Simulation summary

## melt-quenched amorphous aluminum titanium oxide (Ti/(Al+Ti) = 0.4)
r²SCAN+rVV10 results
remark: a learned potential made the glass
mass density (ρ): 3.54 g/cm^3

## Zr₂CN [C2/m]
r²SCAN results
calculated density: 6.88 g/cm^3
formation energy with respect to competing phases: 9 meV atom⁻¹
cohesion energy: 7.47 eV/atom
N(EF): 0.23 per eV per atom